Simulation summary

monoclinic gallium aluminum arsenide GaAl2As3 (Cc, #9), arsenic antisite on the aluminum site (AsAl), Wyckoff position 4a (0.5, 0.08, 0.5) / HSE06 hybrid DFT / charge-state transition level (+/2+) referenced to the VBM 0.72 eV / charge-state transition level (+/2+) under the CBM 1.36 eV / charge-state transition level (0/+) referenced to the VBM 1.11 eV / charge-state transition level (0/+) under the CBM 0.96 eV / charge-state transition level (-/0) referenced to the VBM 2.03 eV / charge-state transition level (-/0) under the CBM 0.04 eV
monoclinic B1 Cu1 S1 Se1 (Cc, #9), copper vacancy (VCu) / HSE06 hybrid DFT / charge-state transition level (-/0) referenced to the VBM 0.07 eV / charge-state transition level (-/0) under the CBM 2.31 eV